Simulation summary

DFT (r2SCAN) run on Pd6AuBi (space group P4/mmm) finished: intraband plasma frequency = 3.93 eV, r.m.s. Fermi speed = 3.61 ×10⁵ m/s, ρλ = 13.6 ×10⁻¹⁶ Ω m², minimum plasma frequency = 3.85 eV, largest intraband plasma frequency = 3.97 eV, ρλ along the most favorable axis = 13.2 ×10⁻¹⁶ Ω m²